inverse spinel Zn2SnO4 (Imma); DFT-HSE06; complexity factor of the holes in HSE06: 5.5; hole mass in HSE06, in the lightest direction: 0.75 mₑ; least vertical distance from the holes' band to the next, near its edge, in HSE06: 0.25 eV; assured complexity factor of the holes in HSE06: 3.1; assured density-of-states mass of the holes in HSE06: 3.61 mₑ